| formula | symmetry | method | result |
|---|---|---|---|
| MgAu4Zn3 | P4/mmm | r²SCAN | elastic tensor component C11 177 GPa; elastic tensor component C12 73.0 GPa; elastic tensor component C13 118 GPa; elastic tensor component C33 125 GPa; elastic tensor component C44 55.5 GPa; elastic tensor component C66 9.9 GPa |
| InB4O7 | Pmn21 | r²SCAN | elastic tensor component C11 307 GPa; elastic tensor component C12 60.7 GPa; elastic tensor component C13 49.9 GPa; elastic tensor component C22 320 GPa; elastic tensor component C23 40.6 GPa; elastic tensor component C33 365 GPa |
| MoPd4 | I4/m | r²SCAN | elastic tensor component C11 308 GPa; elastic tensor component C12 155 GPa; elastic tensor component C13 187 GPa; elastic tensor component C33 296 GPa; elastic tensor component C44 117 GPa; elastic tensor component C66 88.1 GPa |
| BaSr3Zr4Se12 | Pm | r2SCAN+rVV10 | elastic tensor component C44 32.1 GPa; elastic tensor component C55 26.8 GPa; elastic tensor component C66 43.5 GPa; elastic tensor component C15 -0.2 GPa; elastic tensor component C25 0.5 GPa; elastic tensor component C35 -0.3 GPa |